Q: What does r2SCAN+D4 give for CsRbTl2Hg2S4 (space group P2)?
A: The softest optical mode frequency at q = 0 (negative if unstable) is 12.17 cm^-1, the direction-averaged optical dielectric constant is 4.784 and the static refractive index n(0) averaged over directions is 2.187.